Task: estimate the r2SCAN meta-GGA result for Eu5SiO4Cl6 (C2/c).
Answer: elastic stiffness C44 25.8 GPa, elastic stiffness C55 22.1 GPa, elastic stiffness C66 17.6 GPa, elastic stiffness C15 0.1 GPa, elastic stiffness C25 -6.3 GPa and elastic stiffness C35 0.1 GPa